Computed values

[PBEsol] anatase TiO₂ in I4₁/amd, No. 141: unit cell volume (12 atoms) = 136.0 Å³, volume per atom = 11.33 Å³
[r2SCAN] monoclinic Na₃Ca₂PaO₆ in C2/m, No. 12: unit-cell volume = 335.3 Å³, number of formula units Z = 2
[r2SCAN] ZnInGa2Sn in I4mm: conventional cell volume (Z = 2) = 221.0 Å³
[r2SCAN] cubic Sc₂ZnIn in Fm-3m, No. 225: cell volume (16 atoms) = 327.7 Å³
[r2SCAN+rVV10] Mn(NH3)H2 in C2/m: unit cell volume (28 atoms) = 288.4 Å³
[non-SCC DFTB (tight binding)] α-quartz SiO₂: unit cell volume (Z = 3) = 110.7 Å³
[r2SCAN] monoclinic ScZrCu in C2/m, No. 12: volume of the conventional unit cell = 232.3 Å³, number of atoms in the cell = 12
[r2SCAN] Mg3Y3Au2Cu in P-62m: volume of the unit cell = 199.6 Å³, number of formula units Z = 1
[r2SCAN] hexagonal AlN in P6₃/mmc, No. 194: unit cell volume = 33.64 Å³, number of atoms in the cell = 4
[r2SCAN+rVV10] tetragonal GeO₂ in P4₁2₁2, No. 92: conventional cell volume (12 atoms) = 167.8 Å³
[PBEsol] monoclinic Ba₂Sc₂Au₂TeSe₅ in Pm, No. 6: volume of the conventional unit cell = 310.4 Å³, number of formula units Z = 1
[PBEsol] zuktamrurite (FeP₂): volume of the conventional unit cell = 73.81 Å³, number of formula units Z = 2, volume per atom = 12.30 Å³
[r2SCAN] orthorhombic ZrMnBe in Cmcm, No. 63: cell volume = 355.0 Å³, number of formula units Z = 8, volume per atom = 14.79 Å³
[PET-OMAD-S+D3(BJ) (machine-learned potential)] monoclinic CsRbLi₂ZrSe₄ in P2, No. 3: unit cell volume = 248.2 Å³, number of atoms in the cell = 9
[r2SCAN] hexagonal Ba₅Ca in P-62m, No. 189: volume of the unit cell = 368.1 Å³, number of formula units Z = 1
[PET-OMat-S (machine-learned potential)] A-La₂O₃: volume of the conventional unit cell (Z = 1) = 82.94 Å³
[PBEsol] trigonal ordered Hf₀.₅Zr₁.₅MoN₃ in P-3m1, No. 164: unit-cell volume (12 atoms) = 135.2 Å³, volume per atom = 11.27 Å³
[r2SCAN] monoclinic K₂TiO₂S in C2/c, No. 15: volume of the conventional unit cell (24 atoms) = 460.1 Å³, volume per atom = 19.17 Å³
[r2SCAN] orthorhombic La₃InSe₆ in P2₁2₁2, No. 18: conventional cell volume (40 atoms) = 1102 Å³
[WC] cubic ordered Mg₀.₂₅Zn₀.₇₅Te in P-43m, No. 215: volume of the conventional unit cell = 241.1 Å³, number of atoms in the cell = 8
[r2SCAN] orthorhombic W₂CoRh₅ in Amm2, No. 38: volume of the conventional unit cell (Z = 2) = 219.8 Å³
[r2SCAN+rVV10] trigonal Y₃Zr₂N₄ in P-3m1, No. 164: conventional cell volume = 135.9 Å³, number of formula units Z = 1, volume per atom = 15.10 Å³
[PET-MAD-S 1.6 (machine-learned potential)] tetragonal BaAuAl₂Ge in I4mm, No. 107: volume of the unit cell = 223.9 Å³, number of formula units Z = 2
[r2SCAN] InN: cell volume (Z = 2) = 62.56 Å³, volume per atom = 15.64 Å³